DFT results

Task: estimate the r2SCAN result for rhombohedral Zn₁₅Cu₂Y₂ (R-3m, rhombohedral).
Answer: plasma frequency 4.13 eV, Fermi velocity v_F (rms) 5.15 ×10⁵ m/s, product of electrical resistivity ρ and carrier mean free path λ 16.2 ×10⁻¹⁶ Ω m², minimum plasma frequency 3.92 eV, maximum plasma energy ħω_p 4.52 eV and ρλ along the most favorable axis 13.6 ×10⁻¹⁶ Ω m²

Q: What does r2SCAN give for orthorhombic AlFe₂VB₄ (Pmmm, orthorhombic)?
A: The electric field gradient V_zz at V is -1.91 ×10²¹ V/m², the (V_xx − V_yy)/V_zz at the V site is 0.07, the V quadrupolar coupling constant C_Q (absolute value) is 2.40 MHz, the highest-frequency V NQR line is 0.514 MHz, the electric field gradient V_zz at Fe is -2.09 ×10²¹ V/m² and the (V_xx − V_yy)/V_zz at the Fe site is 0.66.

Task: estimate the r2SCAN result for tetragonal ordered HfIn₀.₅Al₀.₅ (P4/mmm, tetragonal).
Answer: occupation n_3p per Al atom 2.2 and occupied Al 3p band center relative to the Fermi level -2.98 eV

Q: What does LDA give for trigonal ordered Hf₁.₅Zr₀.₅OTe (P3m1, trigonal) (on the lattice of Hf3ZrC2Te2)?
A: The average DOS within approximately ±0.2 eV of the Fermi level is 0.577 states/eV per atom.

Task: estimate the r2SCAN result for tetragonal Al₂AuPd₂ (P4/mbm, tetragonal).
Answer: cell volume per atom 15.2 Å³ per atom

Q: What does HSE06 + SOC give for Y2Ti2O5Se2 (I4/mmm)?
A: The Seebeck coefficient S of the undoped material at 600 K is 13 μV/K and the Seebeck coefficient S of the undoped material at 900 K is -98 μV/K.

Q: What does r2SCAN give for orthorhombic Al₂Au₃Cu (Imma, orthorhombic)?
A: The density of states at the Fermi level with spin-orbit coupling is 0.23 per eV per atom.

Q: What does r2SCAN+rVV10 give for cubic VAg₃Se₄ (P-43m, cubic)?
A: The rate of change of the band gap with pressure is 40.3 meV/GPa, the theoretical V(dE_g/dV) is -0.96 eV, the theoretical rate of change of the minimum vertical gap with the natural logarithm of volume is -1.61 eV and the bulk modulus −V(∂P/∂V) is 23.9 GPa.

Q: What does r2SCAN+rVV10 with HSE06 band edges give for a vanadium dihydride (111) contact to yttrium oxyfluoride (0001) (remark: this method failed a lab check: a barrier's change between two metals on one substrate)?
A: The n-type Schottky barrier is 3.52 eV and the p-type Schottky barrier is 3.14 eV.

Q: What does r2SCAN give for orthorhombic Sn₃Al₃La₂ (Pmmm, orthorhombic)?
A: The modulus of rigidity is 24.1 GPa, the Young's modulus (Y) is 63.7 GPa, the Poisson ratio is 0.32, the volumetric mass density is 5.95 g/cm^3, the bulk modulus −V(∂P/∂V) is 58.2 GPa and the universal anisotropy index A^U is 1.7.

Q: What does r2SCAN give for orthorhombic scandium tungstate?
A: The occupation n_3d per Sc atom is 1.1, the centre of gravity of the occupied Sc 3d states with respect to the top of the valence band is -2.65 eV, the occupation n_5d per W atom is 3.1, the centre of gravity of the occupied W 5d states with respect to the top of the valence band is -3.41 eV, the occupation n_2p per O atom is 4.8 and the centre of gravity of the occupied O 2p states with respect to the top of the valence band is -1.87 eV.

Q: What does r2SCAN+rVV10 give for tetragonal BaGeAs₂ (I-42d, tetragonal)?
A: The modulus of rigidity is 21.5 GPa, the Young's modulus (Y) is 55.9 GPa, the Poisson ratio is 0.30, the volumetric mass density is 5.35 g/cm^3, the bulk modulus −V(∂P/∂V) is 42.2 GPa and the universal anisotropy index A^U is 0.50.